DFT results

## monoclinic Sn4Te2SeS in P2/m
r²SCAN+rVV10 results
G-modulus: 31.6 GPa
Young's modulus E: 78.8 GPa
Poisson's ratio ν: 0.25
crystallographic density D_x: 6.14 g cm⁻³
K: 51.8 GPa
universal anisotropy index (5G_V/G_R + K_V/K_R − 6): 2.1

## SrCa3Pt4 in P4/mmm
r²SCAN results
G-modulus: 23.7 GPa
Young's modulus E: 64.1 GPa
Poisson's ratio ν: 0.35
crystallographic density D_x: 9.43 g cm⁻³
K: 73.7 GPa
universal anisotropy index (5G_V/G_R + K_V/K_R − 6): 0.90

## hexagonal SrCaNi4Sn2 in P-6m2
r²SCAN results
G-modulus: 32.5 GPa
Young's modulus E: 84.2 GPa
Poisson's ratio ν: 0.30
crystallographic density D_x: 6.03 g cm⁻³
K: 62.2 GPa
universal anisotropy index (5G_V/G_R + K_V/K_R − 6): 2.1

## Pd3Ag in Cmmm
r²SCAN results
G-modulus: 51.6 GPa
Young's modulus E: 140 GPa
Poisson's ratio ν: 0.35
crystallographic density D_x: 11.5 g cm⁻³
K: 160 GPa
universal anisotropy index (5G_V/G_R + K_V/K_R − 6): 1.1

## monoclinic Sr4LaFe4CrO15 in Cm
r²SCAN results
G-modulus: 98 GPa
Young's modulus E: 248 GPa

## SrRhZnSi2 in I-4m2
r²SCAN results
G-modulus: 51.8 GPa
Young's modulus E: 132 GPa
Poisson's ratio ν: 0.27
crystallographic density D_x: 5.74 g cm⁻³
K: 97.1 GPa
universal anisotropy index (5G_V/G_R + K_V/K_R − 6): 0.30

## orthorhombic Li2CdSnS4 in Pmn21
r²SCAN results
G-modulus: 16.3 GPa
Young's modulus E: 43.0 GPa
Poisson's ratio ν: 0.32
crystallographic density D_x: 3.39 g cm⁻³
K: 39.0 GPa
universal anisotropy index (5G_V/G_R + K_V/K_R − 6): 0.27

## Sr6Ta2O11 in P1
r²SCAN results
G-modulus: 50.2 GPa
Young's modulus E: 129 GPa
Poisson's ratio ν: 0.28
crystallographic density D_x: 6.02 g cm⁻³
K: 99.3 GPa
universal anisotropy index (5G_V/G_R + K_V/K_R − 6): 0.14
expt.: Sr6Ta2O11 (phase not stated): density = 5.93 g/cm³ (pycnometry)

## triclinic C11H11CaNO7 in P-1
r²SCAN+rVV10 results
G-modulus: 9.4 GPa
Young's modulus E: 24.4 GPa
Poisson's ratio ν: 0.30
crystallographic density D_x: 1.71 g cm⁻³
K: 16.2 GPa
universal anisotropy index (5G_V/G_R + K_V/K_R − 6): 4.5

## tetragonal Li5Sn2Bi in P4/nmm
r²SCAN results
G-modulus: 20 GPa
Young's modulus E: 50 GPa

## orthorhombic Y5HfAl3Si6 in Imm2
r²SCAN results
G-modulus: 69 GPa
Young's modulus E: 169 GPa

## orthorhombic Y4BiSe3 in Cmmm
r²SCAN+rVV10 results
G-modulus: 41.8 GPa
Young's modulus E: 107 GPa
Poisson's ratio ν: 0.27
crystallographic density D_x: 6.53 g cm⁻³
K: 78.4 GPa
universal anisotropy index (5G_V/G_R + K_V/K_R − 6): 2.1